Calculated properties

formula & space group & functional & energy above hull [meV/atom] & cohesive energy [eV/atom] & states at Fermi level [per eV per atom] & unenhanced Sommerfeld coefficient [mJ/(mol K²)] & density [g/cm³] & formation energy with spin-orbit coupling [eV/atom] \\
\hline
Sr2CuWO6 & I4/mmm & r²SCAN & 47 & 5.73 & 0.017 & 0.4 & 6.93 & -2.478 \\
Ti-Ta-Nb-Rh compound TiTaNbRh & #216 & r²SCAN & 83 & 6.48 & 0.95 & 8.96 & 10.94 & -0.358 \\